With PET-OMAD-S (machine-learned potential), we obtain for Ca₂Mg₃InZn₆ [I4mm, tetragonal] (remark: doubtful: the cell and its end members may not have kept one structure) an energy of mixing from CaMg2Zn3 and CaIn2Zn3 in the P4/mmm structure of -5.957 meV/atom.